* LaOsSc (P4/nmm, No. 129): DFT (PBEsol) (remark: doubtful: two programs disagree under PBEsol) Drude plasma energy (in the basal plane) 2.921 eV, resistivity times mean free path, ρλ (mean over directions) 19.76 10⁻¹⁶ Ω m², resistivity times mean free path, ρλ (in the basal plane) 21.84 10⁻¹⁶ Ω m²